DFT results

Task: estimate the r2SCAN with spin–orbit coupling result for n-type conduction in WO₃ (No. 63).
Answer: (PF/τ)_max (300 K, abs(S) ≥ 100 μV/K) 17 ×10¹⁰ W/(m K² s)

Q: What does r2SCAN+rVV10 with HSE06 band edges give for Mg on the Dy site in DyAl₃Cl₁₂ (No. 151) (in the growth limit that most favours this defect)?
A: The formation energy at the VBM for charge state +1 is 1.75 eV, the formation energy at the VBM for charge state 0 is 1.96 eV and the formation energy at the VBM for charge state -1 is 3.18 eV.

Task: estimate the r2SCAN+rVV10 result for Tl₆SeBr₂Cl₂ (No. 12).
Answer: Se-site Vzz 9.01 ×10²¹ V/m², Se quadrupolar asymmetry parameter ηQ 0.20, Br-site Vzz -3.46 ×10²¹ V/m², Br quadrupolar asymmetry parameter ηQ 0.63, magnitude of the Br quadrupole coupling constant 25.8 MHz and highest NQR transition frequency for Br 13.7 MHz

Task: estimate the r²SCAN result for the (0001) surface of δ′-NbN (P63/mmc) (ending in half a plane of Nb over N).
Answer: surface energy per unit area 3.25 J m⁻²

Q: What does derived from perturbation theory for the dielectric response (r2SCAN) give for NaInSe₂ (No. 166)?
A: The largest principal refractive index is 2.67 and the average Born effective charge of In is 3.36 e.

Q: What does r2SCAN+U give for Ge₂V₂O₇ (No. 15)?
A: The Néel temperature TN is 24 K, the magnetic transition temperature (MFA) is 44 K, the Weiss temperature is -26 K, the total magnon bandwidth W_mag is 13 meV, the maximum spin-wave velocity is 4.4 km s⁻¹ and the slowest spin-wave velocity vsw is 2.0 km s⁻¹.

Task: estimate the HSE06+TS (on r2SCAN+rVV10's structures) result for PdVTe2 (Pmna) (scheme: MBD-FI, parts: layers).
Answer: exfoliation energy from HSE06 with the Tkatchenko–Scheffler correction 29.1 meV/Å^2

Q: What does PET-OMat-S (machine-learned potential) give for Sc₆AgTe₂ (No. 189)?
A: The polycrystalline shear modulus in the Voigt-Reuss-Hill approximation is 33.39 GPa, the isotropic Young's modulus in the Voigt–Reuss–Hill (VRH) scheme is 86.51 GPa, the elastic stiffness constant C11 is 112.6 GPa, the elastic stiffness constant C12 is 59.96 GPa, the elastic stiffness constant C13 is 51.43 GPa and the elastic stiffness constant C33 is 90.10 GPa.

Q: What does an independent-particle absorption spectrum (r2SCAN, shifted to HSE06's gap) give for Ca₂AgCuO₄ (No. 64)?
A: The computed offset of the absorption edge above Eg is 0.10 eV, the birefringence Δn at 589 nm is 1.906 and the n(589 nm) is 2.86.

Task: estimate the r2SCAN and r2SCAN+rVV10 result for AgCd₂InS₄ (No. 121).
Answer: frequency of the highest polar LO mode 337 cm^-1

Q: What does r2SCAN+rVV10 give for P-6m2 WN(0001) on P63/mmc V2AlC(0001)?
A: The ideal work of separation is 7.69 J m⁻², the shortest nearest-neighbor distance across the interface is 2.77 Å and the contact potential difference is 0.356 eV.

Task: estimate the r2SCAN with spin–orbit coupling result for Sr₂AcPaO₆ (No. 14).
Answer: spin-orbit-induced spin splitting in the valence band 0.00 meV, α (VB spin splitting) 0.00 eV Å, spin splitting ΔCB 0.00 meV and k-linear conduction-band spin-splitting coefficient 0.00 eV Å